[r²SCAN+rVV10] FrCsPdBr₄ (No. 12): unit cell volume = 1020 Å³, number of formula units Z = 4